We ran Boltzmann equation in r2SCAN+U, with Zn's mass set to 24.3 on Zn₂Mo₃O₈ in P6₃mc, hexagonal (temperature: 300, mass of: Zn, mass: 24.3) and found that its off-diagonal fraction of the phonon thermal conductivity at 300 K in an r2SCAN+U BTE calculation with the mass of one atomic species changed is 3.22 %, its four-phonon scattering fraction for heat-carrying phonons at 300 K (BTE, r2SCAN+U, one element's mass changed) is 3.5 %, its phonon mean free path at 50% cumulative lattice thermal conductivity at 300 K (BTE, r2SCAN+U, one element's mass changed) is 60.7 nm, its r²SCAN+U phonon BTE thermal conductivity in the a direction at 300 K with a modified mass for one atomic species is 14.50 W/mK, its b-axis lattice thermal conductivity κl at T = 300 K from Boltzmann transport theory in r2SCAN+U, with one element assigned a different mass is 14.50 W/mK and its c-axis lattice thermal conductivity at 300 K from the Boltzmann transport equation in r2SCAN+U with the atomic mass of one element modified is 7.58 W/mK.